[PBEsol] Hf1 N4 Y3 (space group Cmmm): electronic density of states near the Fermi level (within about 0.2 eV) = 0.139 states/eV per atom
[optPBE-vdW] C3 Ta2 Ti2 (space group R3m): electronic density of states near the Fermi level (within about 0.2 eV) = 0.478 states/eV per atom
[r2SCAN-L] As1 Pt1 Yb1 (space group P6̄2m), at 6 GPa: electronic density of states near the Fermi level (within about 0.2 eV) = 0.361 states/eV per atom
[HSE06+D3(BJ)] Zr2VS4Te2 (space group Cm), sheet, 1 layer: electronic density of states near the Fermi level (within about 0.2 eV) = 0.125 states/eV per atom, spin polarization near E_F = 33.93 %, maximum spin magnetic moment on a single atom = 1.735 μ_B
[AM05] BaMg2LaFe (space group P4/mmm), +1% biaxial strain in the (001) plane: electronic density of states near the Fermi level (within about 0.2 eV) = 0.897 states/eV per atom
[PBEsol] Nb3 P2 (space group P4/mbm): electronic density of states near the Fermi level (within about 0.2 eV) = 0.655 states/eV per atom
[HSEsol] Co3 Fe4 Mn1 (space group Pmm2) (remark: doubtful: it relaxed to a cell whose proportions differ from the given one's by over 8%): electronic density of states near the Fermi level (within about 0.2 eV) = 0.172 states/eV per atom, spin polarization near E_F = 19.11 %, maximum spin magnetic moment on a single atom = 3.722 μ_B
[r2SCAN-L] Cu2 Ge1 (space group P6̄2m): electronic density of states near the Fermi level (within about 0.2 eV) = 0.305 states/eV per atom
[LDA] Zr2Ti2BiSb (space group I4mm): electronic density of states near the Fermi level (within about 0.2 eV) = 0.622 states/eV per atom
[MS-B86bl] As3 Pb1 Pd4 Sr2 (space group P4̄m2), -2.25% biaxial strain in the (110) plane, other dimensions held: electronic density of states near the Fermi level (within about 0.2 eV) = 0.510 states/eV per atom, average in-plane stress (σ_xx + σ_yy)/2 (tensile > 0) = -5.020 GPa
[v2-sregTM] Al1 Mg2 Si2 (space group Immm), -1.6% uniaxial strain along [010]: electronic density of states near the Fermi level (within about 0.2 eV) = 0.339 states/eV per atom
[HSE06+D3(BJ)] HfMoS3Te (space group P3m1), at 2 GPa: electronic density of states near the Fermi level (within about 0.2 eV) = 0.508 states/eV per atom